| Crystal | Symmetry | System | Functional | Remark | Result |
|---|---|---|---|---|---|
| MoCaF<sub>6</sub> | R-3 | - | r2SCAN+SOC | - | magneto-crystalline anisotropy energy density K<sub>MCA</sub> -4.38 MJ/m³; MCA energy -3.6 meV per magnetic atom; net spin magnetization 0.18 T |
| vanadium disilicide (VSi<sub>2</sub>) | Fddd | - | DFT-r2SCAN | without LO-TO splitting | ω<sub>max</sub>(Γ) 483 cm-1 |
| IrSnCuS<sub>4</sub> | Imma | (100) surface, a half layer of Sn termination above S, from the bulk band edges | DFT-HSE06 | - | conduction band minimum below the vacuum level 4.0 eV |
| Ga<sub>2</sub>AgIr<sub>2</sub> | P4/mbm | - | DFT-r2SCAN | - | imaginary part of the interband dielectric function at 3 eV 7.9; imaginary part of the interband dielectric function at 5 eV 9.4 |
| strontium peroxide (SrO<sub>2</sub>) | Cmcm | on the lattice of CaO2 | HSE06+BSE | - | E<sub>B</sub> of the lowest-lying direct exciton 2.589 eV |
| NiRu<sub>2</sub>Hf<sub>3</sub> | P4/mmm | - | DFT-r2SCAN | - | average volume per atom 17 Å³/atom |
| Eu<sub>2</sub>CN<sub>2</sub>Cl<sub>2</sub> | C2/m | at 300 K | DFT-r2SCAN | - | Λ<sub>median</sub> of heat-carrying phonons 31 nm; median v<sub>g</sub> (heat carriers) 1.9 km s⁻¹; median relaxation time τ of the heat carriers 15 ps |
| ordered In<sub>0.25</sub>Al<sub>0.75</sub>N | P3m1 | - | DSH | - | theoretical electronic band gap 3.1 eV |
| Mg5TiPd6 | Cmmm | - | DFT-r2SCAN | - | shear modulus of elasticity 29.4 GPa; Young's modulus E 81.0 GPa; Poisson's ratio 0.38; density 7.11 g/cm³; inverse volume compressibility 110 GPa; universal elastic anisotropy index 6.2 |
| RuMg<sub>3</sub>Sc<sub>2</sub> | P4/mmm | - | DFT-r2SCAN | - | E<sub>f</sub> -0.3 eV/atom |
| Mn<sub>4</sub>La<sub>3</sub>BaO<sub>12</sub> | Pmm2 | - | r2SCAN+U | - | intraband plasma frequency 3.19 eV; r.m.s. Fermi speed 7.49 ×10⁵ m/s; ρλ 36.7 ×10⁻¹⁶ Ω m²; minimum plasma energy ħω_p 3.16 eV; ω<sub>p</sub>,max 3.23 eV; best-axis ρλ 36.3 ×10⁻¹⁶ Ω m² |
| SnZn<sub>2</sub> | Imm2 | - | DFT-r2SCAN | - | shear modulus of elasticity 28.3 GPa; Young's modulus E 74.3 GPa; Poisson's ratio 0.31; density 7.09 g/cm³; inverse volume compressibility 64.7 GPa; universal elastic anisotropy index 0.13 |
| GaIn<sub>5</sub>Sc<sub>6</sub> | Cmmm | - | DFT-r2SCAN | - | Bader partial charge averaged over Sc sites 1.27 e; Bader partial charge averaged over In sites -1.26 e; Bader partial charge averaged over Ga sites -1.33 e |
| CoWTi<sub>4</sub> | Cmmm | - | EAM (force field) | without LO-TO splitting | ω<sub>max</sub>(Γ) 293 cm-1 |
| HgCu<sub>2</sub>GeSe<sub>3</sub>S | Cm | (11-1) surface, S termination above Cu | DFT-r2SCAN | - | work function Φ 6.0 eV |
| strontium orthogermanate (Sr<sub>2</sub>GeO<sub>4</sub>) | Fddd | native Ge interstitial | r2SCAN with HSE06 band edges | further charges may be stable | (4+/2+) thermodynamic transition level above the valence band edge 1.44 eV; (4+/2+) thermodynamic transition level below the conduction band edge 3.79 eV; (2+/0) thermodynamic transition level above the valence band edge 3.17 eV; (2+/0) thermodynamic transition level below the conduction band edge 2.07 eV |
| TlLa3O6 | Cmc21 | - | DFT-HSE06 | - | theoretical smallest valence-to-conduction band separation at the same k-point 3.27 eV; theoretical E<sub>gap</sub> with SO coupling 3.13 eV; theoretical lowest direct bandgap including spin-orbit interaction 3.28 eV |
| Bi<sub>2</sub>PbTe<sub>2</sub>Se<sub>2</sub> | R-3m | - | r2SCAN+rVV10 | - | electron effective mass 0.15 m0 |
| Cd2PtAg | P4/mmm | on the lattice of Mg2PtAg | DFT-PBEsol | - | electronic DOS in a window of about ±0.2 eV centered on the Fermi energy 0.362 states/eV per atom; Drude plasma energy ħω_p averaged over directions 7.514 eV; intraband plasma energy for polarisation parallel to the basal plane 7.091 eV; ω<sub>p</sub> ∥ c 8.295 eV; (ρλ)_avg over directions 9.710 10⁻¹⁶ Ω m²; basal-plane ρλ 10.26 10⁻¹⁶ Ω m² |
| amorphous Si44H38B18 at 1.761 g/cm³ | - | - | r2SCAN+rVV10 | a learned potential made the glass; the alloy has partly unmixed | pressure (p) 0.1 GPa |
| Sc2FeNiGa4 | Amm2 | - | DFT-r2SCAN | - | intraband plasma frequency 3.41 eV; r.m.s. Fermi speed 3.98 ×10⁵ m/s; ρλ 18.8 ×10⁻¹⁶ Ω m²; minimum plasma energy ħω_p 2.86 eV; ω<sub>p</sub>,max 3.81 eV; best-axis ρλ 16.1 ×10⁻¹⁶ Ω m² |
| NpAg<sub>2</sub>Y<sub>2</sub>S<sub>6</sub> | C2/m | - | DFT-r2SCAN | - | energy separation to the next valence band of the same spin 0.01 eV |
| Cr<sub>5</sub>B<sub>3</sub> | I4/mcm | - | DFT-r2SCAN | - | shear modulus of elasticity 216 GPa; Young's modulus E 526 GPa |
| C<sub>6</sub>H<sub>9</sub>BrN<sub>2</sub>S<sub>2</sub> | C2/c | - | HSE06+D3 | doubtful | reciprocal of the direction-averaged inverse hole effective mass 6.708 m0 |
| SnZnCaN<sub>2</sub> | R3m | - | DFT-r2SCAN | - | density 5.58 g/cm³; decomposition energy ΔE<sub>d</sub> (compound minus competing phases) 47 meV per atom; cohesive energy of the solid 3.75 eV/atom |
| Zn<sub>3</sub>Ni<sub>4</sub>Mn<sub>2</sub> | P-3m1 | - | DFT-r2SCAN | - | worst-axis ρ<sub>0λ</sub> 12.2 ×10⁻¹⁶ Ω m²; transport spin polarization P<sub>t</sub> 73 % |
| C32H24N6O2 | P-1 | - | r2SCAN+rVV10 | - | theoretical smallest valence-to-conduction band separation at the same k-point 3.24 eV |
| stibnite Sb2S3 | Pnma | - | rVV10 | - | wavenumber of the lowest-lying optical phonon at the Brillouin zone centre (negative if imaginary) 19.59 cm-1 |
| Sn<sub>0.8</sub>Zr<sub>0.2</sub>O<sub>2</sub>/4H-SiC gate stack | - | - | dielectric-dependent PBE0 | a learned potential made the glass | theoretical band-gap energy of the gate insulator 3.491 eV |
| RhPtSr<sub>2</sub>O<sub>6</sub> | C2/m | - | DFT-r2SCAN | - | electron effective mass 13.00 m0 |
| CaCuC<sub>2</sub>O<sub>6</sub> | P-1 | - | DFT-r2SCAN | - | Cu atomic magnetic moment μ(Cu) 0.71 μ_B |
| CuPd<sub>4</sub>Mg<sub>3</sub> | R-3m | - | DFT-r2SCAN | elastically unstable | density 7.83 g/cm³ |